compound; symmetry; theory; result
triclinic CaSrBa2S4; No. 2; DFT (PBEsol); "volume of the conventional unit cell 451.9 Å³; number of atoms in the cell 16"
Nb3AsP2; P-6m2; mBEEF; unit-cell volume (6 atoms) 96.71 Å³
cubic Ti3GeN; No. 221; r2SCAN meta-GGA; unit cell volume (5 atoms) 69.25 Å³
CsCl-type titanium monoaluminide; -; r2SCAN meta-GGA; "cell volume 31.91 Å³; number of atoms in the cell 2"
monoclinic Sn2KSbTe4; No. 12; r2SCAN+rVV10; unit cell volume (Z = 2) 544.2 Å³
rhombohedral PaCsN2; No. 166; r2SCAN+rVV10; unit cell volume (hexagonal axes, Z = 3) 238.3 Å³
orthorhombic PbZnKCs; No. 40; DFT (PBEsol); volume of the unit cell (16 atoms) 633.9 Å³
tetragonal In2GeS; No. 122; DFT (PBEsol); "volume of the conventional unit cell 439.3 Å³; number of atoms in the cell 16"
hexagonal YTlTe2; No. 194; r2SCAN+rVV10; conventional cell volume (Z = 2) 274.6 Å³
MnP-type iron monoarsenide; -; r2SCAN meta-GGA; cell volume V (8 atoms) 112.1 Å³
monoclinic disodium dimolybdate; No. 4; r2SCAN+rVV10; "cell volume V 533.3 Å³; number of formula units Z 4; volume per atom 12.12 Å³"
rhombohedral Ga3B4N6As; No. 160; DFT (PBEsol); "conventional cell volume (hexagonal axes, Z = 3) 389.6 Å³; volume per atom 9.276 Å³"
Bi6TeO12; R-3; r2SCAN meta-GGA; conventional cell volume (hexagonal axes, Z = 3) 892.1 Å³
Zn2TiO4; Fd-3m; DFT-LDA; "volume of the unit cell (56 atoms) 575.6 Å³; volume per atom 10.28 Å³"
Ta3NbC4; C2/m; r2SCAN meta-GGA; "unit-cell volume 178.8 Å³; number of formula units Z 2; volume per atom 11.18 Å³"
cubic Sr4S3Se; No. 221; DFT (PBEsol); "unit cell volume 219.2 Å³; number of formula units Z 1; volume per atom 27.40 Å³"
Al3PAs2; P-3m1; rMS-RPBEl; "cell volume V 105.9 Å³; number of formula units Z 1"
triclinic Rh3BSb; No. 2; r2SCAN meta-GGA; conventional cell volume (Z = 2) 140.1 Å³
orthorhombic Ni2CoSi6; No. 71; r2SCAN meta-GGA; "unit-cell volume 228.3 Å³; number of formula units Z 2"
monoclinic CuOF2; No. 12; r2SCAN+rVV10; "conventional cell volume 199.0 Å³; number of atoms in the cell 16"
orthorhombic TaNa5S4Br2; No. 38; r2SCAN+rVV10; "unit cell volume 628.8 Å³; number of formula units Z 2"
rhombohedral germanium(II) sulfide; No. 160; DFT (PBEsol); conventional cell volume (hexagonal axes, Z = 3) 116.0 Å³
YHfNi; Cmcm; r2SCAN meta-GGA; "unit cell volume 263.5 Å³; number of formula units Z 4"
marcasite-type iron diselenide; No. 58; OFR2; conventional cell volume (6 atoms) 96.96 Å³